Simulation summary

1. Nb2Fe3Ga (space group P63/mmc, hexagonal): r2SCAN meta-GGA total spin moment 0.00 μB per formula unit
2. LiMgMn2S4 (space group Pmn21, orthorhombic): r2SCAN meta-GGA (remark: the magnetic order is undecided) total spin moment per formula unit 0.00 μB
3. potassium metaborate (KBO2) (space group R3, rhombohedral): DFT (PBE) magnetic moment 0.00 μB/formula unit
4. La2Cu2O5 (space group P-1, triclinic): r2SCAN+U net moment 0.00 μB/formula unit
5. V12Ge3Sb (space group Pmmm): r2SCAN meta-GGA magnetic moment per formula unit 0.88 μB
6. Ba3Sc2O6 (space group I4/mmm, tetragonal): r2SCAN meta-GGA net moment per formula unit 0.00 μB
7. ScMn6Sn6 (space group P6/mmm, hexagonal): DFT (PBE) (remark: other calculations of this phase find no net moment) magnetic moment per formula unit 12.76 μB
8. Fe2Mo (space group P63/mmc, hexagonal): DFT (PBE) (remark: doubtful) magnetic moment 1.18 μB per formula unit